{"compound": "NaPrSnSe3", "space_group": "Imm2", "method": "r2SCAN+rVV10", "ΔEf [eV atom⁻¹]": -1.4}
{"compound": "MoWV6", "space_group": "P4/mmm", "method": "HSE06", "remark": "doubtful: it includes the strain energy of another functional's geometry", "ΔEf [eV atom⁻¹]": 0.0}
{"compound": "V2CaO4", "space_group": "Fd-3m", "method": "HSE06", "remark": "doubtful: it includes the strain energy of another functional's geometry", "ΔEf [eV atom⁻¹]": -2.7}
{"compound": "Al3PdAg2Zr3", "space_group": "P-62m", "method": "PBEsol", "ΔEf [eV atom⁻¹]": -0.5}
{"compound": "ZnVC", "space_group": "C2/m", "method": "r²SCAN", "ΔEf [eV atom⁻¹]": -0.3}
{"compound": "GaS", "space_group": "Fmm2", "measured": "GaS (hexagonal, P63/mmc): formation enthalpy = -209.2 kJ/mol (298 K)", "method": "RPA@r2SCAN", "ΔEf [eV atom⁻¹]": -0.9}
{"compound": "Sn7CuTi10", "space_group": "P-31m", "method": "r²SCAN", "ΔEf [eV atom⁻¹]": -0.4}
{"compound": "Ni2Ti4O", "space_group": "Fd-3m", "method": "r²SCAN", "ΔEf [eV atom⁻¹]": -1.2}
{"compound": "HgAg2GeTe4", "space_group": "I-42m", "method": "r2SCAN+rVV10", "ΔEf [eV atom⁻¹]": -0.1}
{"compound": "NaKSi2O5", "space_group": "P21/c", "method": "r²SCAN", "ΔEf [eV atom⁻¹]": -2.7}
{"compound": "SnGeSe4", "space_group": "P-42c", "method": "OFR2", "remark": "doubtful: it includes the strain energy of another functional's geometry", "ΔEf [eV atom⁻¹]": -0.3}
{"compound": "BaNi2In5", "space_group": "Immm", "method": "r²SCAN", "ΔEf [eV atom⁻¹]": -0.4}
{"compound": "Sr3PtO4", "space_group": "I4/mmm", "method": "rSCAN", "remark": "doubtful: it includes the strain energy of another functional's geometry", "ΔEf [eV atom⁻¹]": -2.3}
{"compound": "Ca3AlAs3", "space_group": "Pnma", "method": "r²SCAN", "ΔEf [eV atom⁻¹]": -1.3}
{"compound": "Au7Cu3", "space_group": "C2/m", "method": "r²SCAN", "ΔEf [eV atom⁻¹]": 0.0}
{"compound": "Ca2As3PN8", "space_group": "P1", "method": "BEEF-vdW", "ΔEf [eV atom⁻¹]": -0.2}